Computed values

Crystal  Symmetry  Case  Method  Formation energy [eV]
ScCo4Au  F-43m  neutral Sc-on-Au antisite, 24-atom cell, from the pure elements  r²SCAN  -1.30